compound & symmetry & system & theory & remark & result \\
\hline
strontium carbonate (SrCO₃) & #160 & ε = +1.5% along [0001], all other strain components zero & r2SCAN & - & ΔE vs. the undeformed cell 0.168 meV atom⁻¹; uniaxial stress (+ tensile, − compressive) 0.781 GPa \\
Ca1 Nb2 S6 & #12 & ε = -3% along [100], all other strain components zero & PET-OMat-S (machine-learned potential) & - & ΔE vs. the undeformed cell 5.217 meV atom⁻¹; uniaxial stress (+ tensile, − compressive) -2.143 GPa \\
Hf1 Pt3 S8 & #164 & (0001) in-plane biaxial strain of +1.5% & rVV10 & - & ΔE vs. the undeformed cell 5.229 meV atom⁻¹; mean biaxial stress (tension positive) 2.764 GPa \\
Ge3 Si11 & #160 & uniaxially strained by +0.8% along [11̄00] & PET-OMat-S (machine-learned potential) & - & ΔE vs. the undeformed cell 0.600 meV atom⁻¹; uniaxial stress (+ tensile, − compressive) 1.161 GPa \\
Cu1 Mg2 Ru1 & #123 & ε_biax = +3% in the (110) plane, all other strains zero & PET-OMat-S (machine-learned potential) & - & ΔE vs. the undeformed cell 18.02 meV atom⁻¹; mean biaxial stress (tension positive) 5.929 GPa \\
Zr3Co4Si4 & Immm & -2.4% biaxial strain in the (001) plane & r2SCAN & doubtful & ΔE vs. the undeformed cell 20.38 meV atom⁻¹ \\
Li1 Na1 Se3 Zr1 & #12 & ε_biax = +1.6% in the (001) plane, all other strains zero & r2SCAN & - & ΔE vs. the undeformed cell 3.781 meV atom⁻¹; mean biaxial stress (tension positive) 1.628 GPa \\
Mo2 S2 Se1 Te1 & - & two-dimensional (2D) nanosheet, biaxial in-plane strain ε = +0.8% & PBEsol & - & ΔE vs. the undeformed cell 1.533 meV atom⁻¹; mean in-plane stress (σxx + σyy)/2 (negative in compression) 1.113 N/m \\
Ba3InO & Pm-3m & +3% biaxial strain in the (001) plane, other dimensions held & PBEsol & doubtful & ΔE vs. the undeformed cell 13.23 meV atom⁻¹ \\
lanthanum tantalate (LaTaO₄) & #88 & (001) in-plane biaxial strain of +2.4% & PET-OMat-S (machine-learned potential) & - & ΔE vs. the undeformed cell 11.21 meV atom⁻¹; mean biaxial stress (tension positive) 4.954 GPa \\
Y2CuAgSe4 & Pm & -1.2% biaxial strain in the (001) plane & MACE-MPA-0 (machine-learned potential) & - & ΔE vs. the undeformed cell 2.150 meV atom⁻¹; mean biaxial stress (tension positive) -1.161 GPa \\
InGeP & P3m1 & +0.75% biaxial strain in the (0001) plane & PBEsol+D3(BJ) & - & ΔE vs. the undeformed cell 1.175 meV atom⁻¹; mean biaxial stress (tension positive) 1.080 GPa \\
K2NiF4-type calcium orthogermanate & - & ε = +1.5% along [110], all other strain components zero & r2SCAN & - & ΔE vs. the undeformed cell 1.849 meV atom⁻¹; uniaxial stress (+ tensile, − compressive) 3.843 GPa \\
Ca4 Ge1 Mg4 Si3 & #107 & (001) in-plane biaxial strain of +1.5% & PET-MAD-S 1.6 (machine-learned potential) & - & ΔE vs. the undeformed cell 3.139 meV atom⁻¹; mean biaxial stress (tension positive) 1.383 GPa \\
titanium orthosilicate (TiSiO₄) & #65 & +3% [010]/[001] shear strain & r2SCAN & - & ΔE vs. the undeformed cell 3.277 meV atom⁻¹; shear stress τ 3.835 GPa \\
Ag2InGaSe2Te2 & C2 & +1% biaxial strain in the (001) plane & r2SCAN+rVV10 & - & ΔE vs. the undeformed cell 1.335 meV atom⁻¹; mean biaxial stress (tension positive) 0.744 GPa \\
beryllium sulphide (BeS) & #164 & (0001) in-plane biaxial strain of -1% & PBEsol+D3(BJ) & - & ΔE vs. the undeformed cell 2.151 meV atom⁻¹; mean biaxial stress (tension positive) -2.336 GPa \\
MgCd4S3Te2 & R3m & -3% uniaxial strain along [0001] & MACE-MPA-0+D3(BJ) (machine-learned potential) & - & ΔE vs. the undeformed cell 4.151 meV atom⁻¹; uniaxial stress (+ tensile, − compressive) -1.502 GPa \\
ordered Si₀.₅Ge₀.₅ & #187 & ε_biax = +1.5% in the (101̄0) plane, all other strains zero & PET-MAD-S 1.6 (machine-learned potential) & - & ΔE vs. the undeformed cell 5.813 meV atom⁻¹; mean biaxial stress (tension positive) 2.756 GPa \\
Cd1 Cu2 Pb1 S2 Se2 & #5 & +3.6% [010]/[100] shear strain & HSE03 & - & ΔE vs. the undeformed cell 3.046 meV atom⁻¹; shear stress τ 1.133 GPa \\
As2 B1 In4 P1 Sb2 & #8 & ε_biax = -2.4% in the (001) plane, all other strains zero & MACE-MPA-0 (machine-learned potential) & - & ΔE vs. the undeformed cell 12.45 meV atom⁻¹; mean biaxial stress (tension positive) -3.166 GPa \\
Bi4 Ge1 Te7 & #164 & uniaxially strained by -0.8% along [112̄0] & rVV10 & - & ΔE vs. the undeformed cell 0.339 meV atom⁻¹; uniaxial stress (+ tensile, − compressive) -0.389 GPa \\
Y2ScInN4 & P4/mmm & -1.5% biaxial strain in the (001) plane & r2SCAN & - & ΔE vs. the undeformed cell 7.401 meV atom⁻¹; mean biaxial stress (tension positive) -6.100 GPa \\
strontium thioaluminate (SrAl₂S₄) & #97 & (110) in-plane biaxial strain of -0.8% & PBEsol+D3(BJ) & - & ΔE vs. the undeformed cell 0.979 meV atom⁻¹; mean biaxial stress (tension positive) -0.925 GPa \\